{"formula": "Zr7Bi2 intermetallic", "sg": "P-62m", "xc": "DFT-r2SCAN", "Fermi-level DOS including spin-orbit effects [per eV per atom]": 0.72}
{"formula": "Sr2CaPd4Bi3", "sg": "P-4m2", "xc": "r2SCAN+rVV10", "Fermi-level DOS including spin-orbit effects [per eV per atom]": 0.47}
{"formula": "Sc3RhIr2Sn3 intermetallic", "sg": "P-62m", "xc": "DFT-r2SCAN", "Fermi-level DOS including spin-orbit effects [per eV per atom]": 0.48}
{"formula": "Sr2Mg12Au7", "sg": "P-6", "xc": "DFT-r2SCAN", "Fermi-level DOS including spin-orbit effects [per eV per atom]": 0.43}